Calculated properties

formula	symmetry	theory	result
YTiAl	P4/nmm	MACE-MPA-0 (machine-learned potential)	cell volume (6 atoms) 136.2 Å³; volume per atom 22.70 Å³
Li₃MnAl₃O₈	R-3m	r2SCANh	cell volume (hexagonal axes, 45 atoms) 386.6 Å³